AlGa3Se4F4 in P3m1 was studied in DD-RSH-CAM, where its calculated lowest direct band-gap energy E_dir equals 4.448 eV.
SrAg6Ga2 in P4/mmm was studied in r2SCAN meta-GGA, where its imaginary part of the interband dielectric function at 3 eV equals 4.1 and its imaginary part of the interband dielectric function at 5 eV equals 4.3.
CaHfSb2 in R3m was studied in r2SCAN+rVV10, where its Hf 5d electron count per atom (filled states) equals 2.9, its Sb 5s electron count per atom (filled states) equals 1.6, its antimony 5s band centre (filled states only, Fermi level at zero) equals -9.46 eV, its Sb 5p electron count per atom (filled states) equals 4.1 and its antimony 5p band centre (filled states only, Fermi level at zero) equals -2.63 eV.
MgNiSn in F-43m was studied in r2SCAN, for the best-conducting or the mean polarisation (remark: above a zero of ε1 at 2.86 eV that is too damped to count), where its E_pl of the lowest plasmon mode (best-conducting or average polarization) equals 14.39 eV.
Within r2SCAN meta-GGA, CO2 in P42/mnm is found to have an E_form of -1.36 eV/atom.
Gd3ZrO in P-4m2 (-1.5% uniaxial strain along [001]) was studied in LDA+U, where its density of states within about 0.4 eV of the Fermi energy equals 0.927 states/eV per atom and its largest single-site spin moment (m_max) equals 6.983 μB.
Within r2SCAN+rVV10 with HSE06 band edges, a Li(Hg) center in Hg3CdS4 in Pmn21 (site 2a at 0 0.17 0) is found to have a trap level E_t − E_v (0/−) of 0.03 eV and a trap depth E_c − E_t (0/−) of 0.86 eV.
LuCu4Al8 in I4/mmm was studied in r2SCAN meta-GGA, where its volume-normalized absorption cross section of a small nanosphere in water (400–700 nm) equals 8.8 μm²/μm³ and its volume-normalized absorption cross section of a small nanosphere in water (700–1350 nm) equals 3.1 μm²/μm³.
WMoO6 in Amm2 was studied in r2SCAN with spin–orbit coupling, where its intrinsic charge-carrier density (n_i, 900 K) equals 5.5e+15 cm⁻³.
Tl2CeYS4 in P2/m was studied in r2SCAN+rVV10, where its total magnetic moment per atom equals 0.12 μ_B/atom.
Within r2SCAN meta-GGA, Ba8Pd2Pt in C2/m is found to have a shortest Ba–Pt distance of 3.09 angstrom and a shortest Ba–Pd distance of 3.14 angstrom.
Within HSE06 hybrid DFT, bcc Pb (remark: doubtful: it includes the strain energy of another functional's geometry) is found to have an E − E_fcc of 59.30 meV per atom.
ScRhSn4 in I4/mcm was studied in r2SCAN meta-GGA, where its ρλ along the worst axis equals 28.7 ×10⁻¹⁶ Ω m².
MgIn2TiO6 in R3 was studied in r2SCAN meta-GGA, where its elastic modulus c15 equals 2.3 GPa.
The (101) surface of NaTe2 in I4/mcm was studied in r2SCAN meta-GGA, where its surface formation energy equals 0.13 J m-2.
Within r2SCAN meta-GGA, Y2NbRh5Zn2 in P4/mbm is found to have a N(E_F) of 0.36 per eV per atom.